Calculated properties

[r2SCAN+rVV10] intermetallic YbAgBi (space group P63mc, #186): Ag-site Vzz = 1.54 ×10²¹ V/m², η of the EFG at Ag = 0.00, Bi-site Vzz = -0.66 ×10²¹ V/m², η of the EFG at Bi = 0.00, magnitude of CQ(Bi) = 6.78 MHz, highest NQR transition frequency for Bi = 1.13 MHz